| crystal | space group | functional | result |
|---|---|---|---|
| Ni5AuTe8 | F-43m | r²SCAN | cell volume V (56 atoms) 1281 Å³; volume per atom 22.87 Å³ |
| AlInY | #194 | r²SCAN | cell volume V 276.0 Å³; number of atoms in the cell 12 |
| SiTe2O8 | #3 | HSE | cell volume V 548.2 Å³; number of formula units Z 4 |
| V2Ni3O8 | #64 | optB88-vdW | cell volume V 554.3 Å³; number of atoms in the cell 52; volume per atom 10.66 Å³ |
| L21 InAg2Sc | - | rVV10 | cell volume V (Z = 4) 317.5 Å³ |
| Ga2Ti5N3 | #166 | r²SCAN | cell volume V (hexagonal axes, Z = 3) 367.5 Å³ |
| C12H4I4O2S4 | P-1 | rVV10 | cell volume V 434.7 Å³; number of formula units Z 1 |
| Pt2Si | #225 | GGA-PBEsol | cell volume V (12 atoms) 183.0 Å³ |